Simulation summary

Q: What does r2SCAN give for Co3Ni in Pm-3m?
A: The net magnetic moment is 6.20 μB per formula unit.

Task: estimate the r2SCAN result for CoPd8 in I4/mmm.
Answer: net magnetic moment 5.18 μB per formula unit

Task: estimate the r2SCAN result for nickel metaborate in C2/c.
Answer: net magnetic moment 0.00 μB per formula unit

Q: What does r2SCAN give for Br4CuMn in I-4?
A: The net magnetic moment is 4.00 μB per formula unit.

Task: estimate the r2SCAN+D4 result for GeAs in R3m.
Answer: net magnetic moment 0.00 μB per formula unit

Q: What does r2SCAN+rVV10 give for thallium monosulfide in R-3m?
A: The net magnetic moment is 0.00 μB per formula unit.

Q: What does PBE give for As4Fe2KMn2Na in Cmm2 (remark: another spin order may be lower)?
A: The net magnetic moment is 6.19 μB per formula unit.

Q: What does r2SCAN+U give for NiU3O10 in P-1?
A: The net magnetic moment is 0.00 μB per formula unit.

Task: estimate the HSE06+D3 result for O16Pb15Sn in Cm.
Answer: net magnetic moment 0.00 μB per formula unit

Task: estimate the HSEsol result for Ag31CuS16 in Amm2.
Answer: net magnetic moment 0.00 μB per formula unit

Q: What does MS-B86bl give for BrCa2ClFe2O4 in Cm (remark: another spin order may be lower)?
A: The net magnetic moment is 10.0 μB per formula unit.

Q: What does r2SCAN give for AuGdIn in P-62m?
A: The net magnetic moment is 0.00 μB per formula unit.

Task: estimate the r2SCAN result for MoN3Pu in P2_1/m.
Answer: net magnetic moment 0.00 μB per formula unit

Q: What does r2SCAN give for Cu2Se3SiTeZn in P1?
A: The net magnetic moment is 0.00 μB per formula unit.

Q: What does r2SCAN give for AlGaNa in P4/nmm?
A: The net magnetic moment is 0.00 μB per formula unit.

Q: What does r2SCAN+rVV10 give for AuLaO in P4/nmm?
A: The net magnetic moment is 0.00 μB per formula unit.